Computed values

Compound, Space group, Case, Theory, Resistivity ρ at 300 K [μΩ cm]
ReSi, P2_13, -, r2SCAN, 76.7
TiZn2Ge, P4/mmm, on the lattice of HfZn2Ge, r2SCAN, 14.8
ZrV2C2, Immm, -, r2SCAN, 17.6
MgZr2N, R3m, -, PBEsol, 32.9
YTaB4, P6/mmm, -, PBEsol + SOC, 8.5
Mo2Al2C, P6_3/mmc, -, PBEsol, 24.5
LaAuGe, P6_3mc, -, r2SCAN, 110.0
Nb4WCN4, P-6m2, -, r2SCAN, 40.8
La2CuSb4, P-4m2, -, PBEsol + SOC, 25.0
HfNb2TaN4, P3m1, -, r2SCAN, 37.8
RhSe2, Pnma, -, PBEsol, 100.0
Ta2SiP3, P-4m2, -, r2SCAN, 31.6
Sc3PtAl3Ge2, P-62m, -, r2SCAN, 59.0
MoP, P-6m2, -2% biaxial strain in the (11-20) plane, PBEsol, 9.7
TiNb2Ta2N5, P3m1, on the lattice of TiNb2Mo2N5, PBEsol, 29.8
NbGa3, I4/mmm, -0.8% uniaxial strain along [001], PBEsol, 23.9